First-principles data

r2SCAN predicts that strontium tantalum oxide (Sr5Ta4O15) (P-3c1) has an average atomic basin volume of strontium from Bader analysis of 16.0 Å^3, an average atomic basin volume of tantalum from Bader analysis of 9.2 Å^3 and an average atomic basin volume of oxygen from Bader analysis of 13.6 Å^3. r2SCAN predicts that HfTi4Cu (P4/mmm) has an average atomic basin volume of hafnium from Bader analysis of 23.3 Å^3 and an average atomic basin volume of copper from Bader analysis of 18.4 Å^3.